DFT results

r2SCAN predicts that Ra2LaPaO6 [#14] has a ρ of 8.24 g/cm³, an energy above the convex hull of competing phases of -81 meV atom⁻¹ and an energy of cohesion of 6.54 eV/atom. PBE predicts that CoCrO4 [#63] has a ρ of 4.05 g/cm³, an energy above the convex hull of competing phases of 14 meV atom⁻¹, an energy of cohesion of 5.06 eV/atom and a total density of states (TDOS) at E_F of 0.31 per eV per atom. Experimentally, CoCrO4 (phase not stated) has a density of 4 g/cm³ (298 K). r2SCAN gives VReB [#46] a ρ of 12.57 g/cm³, an energy above the convex hull of competing phases of 33 meV atom⁻¹, an energy of cohesion of 6.71 eV/atom and a total density of states (TDOS) at E_F of 0.62 per eV per atom. LDA predicts that K5As2O4(N3)3 [#1] has a ρ of 2.57 g/cm³. optB86b-vdW predicts that Pb2HgBr6 [#162] has a ρ of 6.00 g/cm³. r2SCAN predicts that LuZnPO [#129] has a ρ of 7.60 g/cm³, an energy above the convex hull of competing phases of 47 meV atom⁻¹ and an energy of cohesion of 4.99 eV/atom. r2SCAN gives SrCuSF [#129] a ρ of 5.01 g/cm³, an energy above the convex hull of competing phases of -17 meV atom⁻¹ and an energy of cohesion of 4.69 eV/atom. r2SCAN+rVV10 gives In4Sn [#156] a ρ of 7.41 g/cm³, an energy of cohesion of 2.77 eV/atom and a total density of states (TDOS) at E_F of 0.44 per eV per atom. r2SCAN gives CuMgTeSe3 [#4] a ρ of 5.58 g/cm³, an energy above the convex hull of competing phases of 75 meV atom⁻¹, an energy of cohesion of 3.06 eV/atom and a total density of states (TDOS) at E_F of 0.41 per eV per atom. r2SCAN predicts that Ga6P7H3 [#1] has a ρ of 3.65 g/cm³, an energy above the convex hull of competing phases of 38 meV atom⁻¹ and an energy of cohesion of 3.35 eV/atom. r2SCAN predicts that Ba2PtH6 [#64] has a ρ of 6.07 g/cm³, an energy above the convex hull of competing phases of -21 meV atom⁻¹ and an energy of cohesion of 3.31 eV/atom. PBEsol predicts that WRuSi [F-43m] has a ρ of 10.80 g/cm³, an average nearest-neighbor distance of 2.500 Å, a unit-cell edge length a of 5.774 Å and an average distance from the W site to its 4 nearest neighbors of 2.500 Å. r2SCAN+U gives AlV(BO3)2 [#148] a ρ of 3.84 g/cm³ and an energy above the convex hull of competing phases of 0 meV atom⁻¹. PBE gives CaUAu4Ga4 [#99] a ρ of 10.83 g/cm³, an energy above the convex hull of competing phases of 36 meV atom⁻¹, an energy of cohesion of 3.48 eV/atom and a total density of states (TDOS) at E_F of 0.75 per eV per atom. r2SCAN+rVV10 predicts that Cs2ZrO3 [Cmcm] has a ρ of 5.27 g/cm³, an energy above the convex hull of competing phases of -82 meV atom⁻¹ and an energy of cohesion of 5.41 eV/atom. When it is measured, the density is 5.2 g/cm³ (orthorhombic, theoretical (X-ray) density). r2SCAN+U predicts that VO2 [#74] has a ρ of 4.17 g/cm³, an energy above the convex hull of competing phases of 23 meV atom⁻¹ and a total density of states (TDOS) at E_F of 0.04 per eV per atom. Experimentally, VO2 (P21/c) has a density of 4.65 g/cm³ (specific gravity).